DFT results

| Crystal | Symmetry | Method | Result |
|---|---|---|---|
| orthorhombic Ta3NbNi2 | Fmm2, orthorhombic | OFR2 | cell volume V 366.7 Å³; number of formula units Z 4 |
| monoclinic Sn2GeSiO8 | P2/m, monoclinic | rigid-ion Morse (force field) | cell volume V 124.3 Å³; number of formula units Z 1; volume per atom 10.36 Å³ |
| cubic CoTi2 | Fm-3m, cubic | LDA | cell volume V (Z = 4) 180.4 Å³ |
| orthorhombic IrRh2Co2Pt3 | Fmmm, orthorhombic | GGA-PBEsol | cell volume V 432.0 Å³; number of atoms in the cell 32 |